Computed values

Ba2ZnO3 (C2/c) / DFT-r2SCAN / energy of the self-trapped hole level above the valence band maximum: 0.92 eV / hole self-trapping energy: 0.38 eV
Sc3BO6 (Cmc21) / DFT-r2SCAN / energy of the self-trapped hole level above the valence band maximum: 1.83 eV / hole self-trapping energy: 0.56 eV